Calculated properties

| crystal | space group | theory | 400–700 nm absorption cross section per volume of a sphere in water in the small-particle limit [μm²/μm³] | 700–1350 nm absorption cross section per volume of a sphere in water in the small-particle limit [μm²/μm³] |
|---|---|---|---|---|
| C₁₆H₈Br₆IS₁₂ | P1̄, No. 2 | r2SCAN+rVV10 | 3.4 | 2.1 |
| Ti₂VIr | P4₂/mmc, No. 131 | r2SCAN | 13 | 3.2 |
| Mg₆Rh | Cmcm, No. 63 | r2SCAN | 15 | 3.3 |
| Pd₃Se₈ | R3̄, No. 148 | r2SCAN | 19 | 9.1 |
| TiPd₂Au₃ | P2₁/m, No. 11 | r2SCAN | 10 | 3.7 |
| La3Pd2Al4 | C2/m | r2SCAN | 22 | 5.1 |
| La₃Ni₈Zn | R3m, No. 160 | r2SCAN | 13 | 4.2 |
| TiNbMnRh | P4mm | r2SCAN | 11 | 3.6 |
| Ti₃WIr₂ | Cmmm, No. 65 | r2SCAN | 10 | 2.6 |
| MoIr₂ | Cmcm, No. 63 | r2SCAN | 6.6 | 3.4 |
| In₃SbS₂ | Pmn2₁, No. 31 | r2SCAN+rVV10 | 16 | 10 |
| Rh₂NbIn | Fm3̄m, No. 225 | r2SCAN | 7.0 | 5.5 |